HISS run on Hf4In2BN (P-3m1), (10-10) surface, 14.4 Å film finished: calculated energy band gap = 0.0 eV
r²SCAN run on Zr4TaGa3 (I4/mcm, no. 140) finished: calculated energy band gap = 0.0 eV
HSE06+D3(BJ) run on NSe (C2/c, no. 15), at 0.5 gigapascals finished: calculated energy band gap = 2.9 eV
r2SCAN+rVV10 run on CoHf6Br15 (Im-3m, no. 229) finished: calculated energy band gap = 1.4 eV
HSE run on SrCa2NAs (P4/mmm, no. 123), cell parameters taken from SrCa2NSb finished: calculated energy band gap = 1.0 eV
HSE run on BiSc5Se4 (Immm, no. 71) finished: calculated energy band gap = 0.0 eV
GW (G0W0 from r2SCAN) run on alpha-niobium oxyphosphate finished: calculated energy band gap = 5.7 eV
HSE run on CuAl5S8 thiospinel finished: calculated energy band gap = 2.5 eV
GGA-PBEsol run on CuCr4AlSe8 (F-43m, no. 216), -2% axial strain in the [110] direction finished: calculated energy band gap = 0.0 eV
HSE run on C10H7Cu3I2N2S (C2/m, no. 12) finished: calculated energy band gap = 2.4 eV
r2SCAN+U run on KNiP3O9 (R3, no. 146) finished: calculated energy band gap = 5.1 eV
mBJ run on BeCdGeS3O (P1, no. 1) finished: calculated energy band gap = 3.2 eV
r²SCAN run on LaPd4GaAl2 (R-3m, no. 166) finished: calculated energy band gap = 0.0 eV
HSE run on Gd2Si0.125Ge0.875O5 (P21/c, no. 14), random solid solution finished: calculated energy band gap = 5.7 eV
HSE run on CaLaS2F (P4/nmm, no. 129) finished: calculated energy band gap = 0.9 eV
HISS run on RbSb (P212121, no. 19) finished: calculated energy band gap = 1.2 eV [measured: band gap = 0.88 eV]